crystal, symmetry, case, method, result
C₁₃H₁₅NO₄Zn, "P1̄, No. 2", -, r2SCAN+rVV10, distance to the next valence band 0.24 eV
BaCaYSbO6, F-43m, -, DFT-r2SCAN, "electrons per atom (filled shells, Ba 5p) 5.9; band centre from the valence band top (filled shells, Ba 5p) -10.52 eV; electrons per atom (filled shells, Y 4d) 1.4; band centre from the valence band top (filled shells, Y 4d) -2.58 eV; electrons per atom (filled shells, Sb 5s) 0.6; band centre from the valence band top (filled shells, Sb 5s) -7.23 eV"
LiSn₂I₅, "C2, No. 5", -, AM05, volume 40.0 Å³/atom
RuSi₆₄, "P4̄3m, No. 215", -, DFT-r2SCAN, formation energy 0.02 eV/atom
YIr₂Al₉, "I4₁/amd, No. 141", -, DFT-r2SCAN, resistivity times mean free path along worst axis 41.6 ×10⁻¹⁶ Ω m²
Tl₃HgZn₂F₉, "P3̄m1, No. 164", -, DFT-r2SCAN, volume 15.3 Å³/atom
ScIBr2, C2/m, -, r2SCAN+rVV10, electron effective mass 1.80 m_e
CaMgSe2, R-3m, -, PET-MAD-S 1.6 (machine-learned potential), lowest optical phonon at the zone centre (negative if imaginary) 120.1 cm⁻¹
Ti₂O₃, "Immm, No. 71", "(101) face, Ti termination above O", r2SCAN+U, moment within spheres of topmost atoms (Ti) 0.59 μB
NbFeAs, "Pnma, No. 62", "(101) face, NbAs termination above Nb", DFT-r2SCAN, moment within spheres of topmost atoms (Fe) 2.76 μB
Na8AmSi6O18, R-3m, -, DFT-r2SCAN, energy above hull 14 meV/atom; cohesive energy 5.41 eV/atom; density 3.53 g/cm³; formation energy with spin-orbit coupling -2.695 eV/atom
CsSr₂Br₅, "Immm, No. 71", -, r2SCAN+rVV10 shifted to the HSE06 gap, refractive index at long wavelengths 1.76; electronic permittivity 3.10; refractive index at 589 nm 1.79; birefringence at long wavelengths 0.019; birefringence at 589 nm 0.021; Abbe number 36